Computed values

Rb5PdPoO2 in P4/mmm | HSE | sizes of the largest moments within atomic spheres (Pd) 0.49 μB | sizes of the largest moments within atomic spheres (O) 0.22 μB
CH10AlFN2O6P2 in Cmcm, oxygen on the fluorine site | HSE (remark: further charges may be stable) | transition level above valence band (0/-1) 2.71 eV | transition level below conduction band (0/-1) 4.63 eV
Mn2VO4 in P1 | r2SCAN+U | mean Bader basin volume (Mn) 10.4 Å³ | mean Bader basin volume (V) 7.4 Å³ | mean Bader basin volume (O) 12.8 Å³
Y4HfN5 in Immm | DFT-LDA | bulk modulus 204 GPa
La3MoO6 in R-3 | r2SCAN+U | shear modulus 38.5 GPa | Young's modulus 105 GPa | Poisson ratio 0.36 | density 6.12 g/cm³ | hydrostatic bulk modulus 116 GPa | universal anisotropy index 1.2
Au3CuAg2 in C2/m | HSE | volume 16.7 Å³ per atom
Na2MgMnF6 in Pna2_1 | r2SCAN+U, with HSE06's ε∞ | highest vibration at Γ, with the longitudinal shift 552 cm⁻¹ | polar coupling factor 1/ε∞ − 1/ε0 0.400
LiMn2I6 in P-31m | HSE | sizes of the largest moments within atomic spheres (Mn) 4.52 μB
HfZrO4 in Pc, complex formed by aluminum at the zirconium position and strontium at the hafnium position, chemically ordered alloy | r²SCAN (remark: the host may rearrange around Al_Zr–Sr_Hf(0)) | binding energy (positive if they attract) (Al_Zr(0) + Sr_Hf(0) → Al_Zr–Sr_Hf(0)) 1.45 eV
Rb3NdV2O8 in P-3m1 | r²SCAN | hole mass (in the ab plane) 4.8 m_e | hole mass (along c) 4.6 m_e
KCuO in Cmcm | AM05 (remark: doubtful) | mean electron mass 2.00 electron masses
tetragonal AlInAs2(100) [zincblende (110)] grown on tetragonal BiOI(001) | r2SCAN+rVV10 | work of separation 0.245 J/m² | shortest distance across 3.67 Å | interface dipole 0.306 eV
CuHgPdO4 in Imma | HSE | sizes of the largest moments within atomic spheres (Cu) 0.73 μB | sizes of the largest moments within atomic spheres (O) 0.12 μB
thortveitite-type In2Ge2O7 in C2/m | r²SCAN | elastic constant (C46) 5.0 GPa
BaCa3Ir in P6_3/mmc | r²SCAN | field gradient Vzz (Ca) -2.56 ×10²¹ V/m² | quadrupole coupling size (Ca) 2.52 MHz | highest NQR line (Ca) 0.528 MHz
Ti5Ta4N7 in R-3m | r²SCAN | shear modulus 150.1 GPa | Young's modulus 385 GPa